Within PBE, CsBaBr3 in Cmcm is found to have a magnetic moment per formula unit of 0.00 μB.
Within HISS, HfRuVSi2 in I-4m2 (remark: another spin order may be lower) is found to have a magnetic moment per formula unit of 1.83 μB.
Within HSE06, Ca2ReO4 in Pbca is found to have a magnetic moment per formula unit of 0.00 μB.
Within LDA, Hf2WVO8 in Cmmm (remark: another spin order may be lower) is found to have a magnetic moment per formula unit of 2.52 μB.
Within r2SCAN, Na2Ti6O13 in C2/m is found to have a magnetic moment per formula unit of 0.00 μB.
BaPdH in Cmcm was studied in r2SCAN, where its magnetic moment per formula unit equals 0.00 μB.
Within r2SCAN, W2IrB2 in Immm is found to have a magnetic moment per formula unit of 0.00 μB.
NbBO4 in I41/a was studied in r2SCAN+rVV10, where its magnetic moment per formula unit equals 0.00 μB.
Within r2SCAN+rVV10, RuNi5 in Pmmn is found to have a magnetic moment per formula unit of 5.65 μB.
Within r2SCAN+rVV10, BiSiF6 in C2/m is found to have a magnetic moment per formula unit of 0.00 μB.
scheelite-type NaIO4 in I41/a was studied in HSE06, where its magnetic moment per formula unit equals 0.00 μB.
Within PBE+U, Co3As4O14 in P-1 (remark: another spin order may be lower) is found to have a magnetic moment per formula unit of 3.00 μB.